Calculated properties

compound	space group	case	method	remark	polaron self-trapping energy [eV]
Ba2GaGeN	P21/m	hole self-trapping	r2SCAN+rVV10	no self-trapped carrier was found	0.00
Ca3Ge2P4	P21/c	hole self-trapping	r2SCAN	no self-trapped carrier was found	0.00